Simulation summary

crystal & space group & functional & remark & result \\
\hline
ZnNaAsSe$_{3}$ & No. 11 & r²SCAN+rVV10 & - & volume of the unit cell 289.3 Å³; number of formula units Z 2 \\
β-CdP2 & P43212 & r²SCAN & - & unit cell volume 559.4 Å³; number of formula units Z 8 \\
Mg2VSe4F & P21/m & r²SCAN+rVV10 & - & conventional cell volume 325.8 Å³; number of atoms in the cell 16 \\
Ru$_{2}$TaSc & No. 225 & r²SCAN & - & cell volume V 253.3 Å³; number of formula units Z 4 \\
ReW$_{4}$B$_{2}$P & No. 140 & r²SCAN & - & cell volume V (32 atoms) 393.0 Å³; volume per atom 12.28 Å³ \\
Ni$_{2}$KTe$_{2}$ & No. 69 & HSE06 & doubtful: it relaxed to a cell whose proportions differ from the given one's by over 8% & conventional cell volume 477.0 Å³; number of atoms in the cell 20 \\
Nb5W4Fe & P4/mmm & r²SCAN & - & volume of the conventional unit cell 164.5 Å³; number of atoms in the cell 10 \\
Br$_4$Cl$_2$K$_2$Ti & #139 & GGA-PBEsol & - & cell volume V (18 atoms) 517.1 Å³ \\
GeSc2Se2Te2 & C2 & PET-OMat-S (machine-learned potential) & - & cell volume (28 atoms) 757.9 Å³; volume per atom 27.07 Å³ \\
SnSSe & No. 6 & PBE+D3(BJ) & - & unit cell volume 287.6 Å³; number of atoms in the cell 12 \\
B3 magnesium selenide & - & WC & - & cell volume V 209.6 Å³; number of atoms in the cell 8 \\
Ga$_{2}$In$_{2}$N$_{3}$As & No. 160 & GGA-PBEsol & - & volume of the unit cell (hexagonal axes) 381.1 Å³; number of formula units Z 3 \\
AlGaTaSc & No. 25 & GGA-PBEsol & - & unit cell volume (4 atoms) 68.30 Å³; volume per atom 17.07 Å³ \\
RhIr$_{3}$Mn$_{2}$Ta$_{2}$ & No. 69 & GGA-PBEsol & doubtful: it relaxed to a cell whose proportions differ from the given one's by over 8% & unit-cell volume (32 atoms) 450.0 Å³ \\
rhombohedral LaFeO3 & R-3c & r²SCAN+U & - & volume of the conventional unit cell (hexagonal axes, Z = 6) 364.8 Å³; volume per atom 12.16 Å³ \\
FeBaO$_{3}$ & No. 8 & r²SCAN+U & - & unit cell volume 402.3 Å³; number of atoms in the cell 30 \\